DFT results

Hf6FeGa2 (0001) surface [P-62m], terminated by a half layer of Hf3Fe over Hf3Ga2
functional: r2SCAN
moment within spheres of topmost atoms (Fe): 2.34 μB

Y211 (011) surface [Pnma], terminated by Cu over 2 O
functional: r2SCAN
moment within spheres of topmost atoms (Cu): 0.50 μB